Computed values

Q: What does r²SCAN+rVV10 give for Bi2Co3S2 (No. 12)?
A: The Co–S nearest-neighbor distance is 2.14 Å and the Co–Bi nearest-neighbor distance is 2.69 Å.

Task: estimate the HSE06 with r²SCAN's spin-orbit shift result for PtSSe on ZrSSe.
Answer: calculated Eg(ZrSSe) 1.38 eV and calculated Eg(PtSSe) 2.11 eV